Computed values

- Zn2GeSe4 (I-4, tetragonal): r²SCAN mean atomic volume 23.9 Å³ per atom
- CaHfTi2O7 (P-1), O vacancy, site 2i at 0.07 0.22 0.79: r2SCAN with HSE06 band edges (remark: further charges may be stable) number of singly occupied orbitals in the +2 charge state 0.00, number of singly occupied orbitals in the +1 charge state 1, number of singly occupied orbitals in the 0 charge state 0.00
- Mn2ScO6 (P-31m, trigonal): Boltzmann equation in r2SCAN mean relative phonon linewidth at room temperature (r2SCAN) 1.5 %
- T1-phase NaNbO3: r²SCAN formation enthalpy -2.73 eV per atom; vs measured: NaNbO3 (orthorhombic, Pbcm): formation enthalpy -1287 kJ/mol (298 K)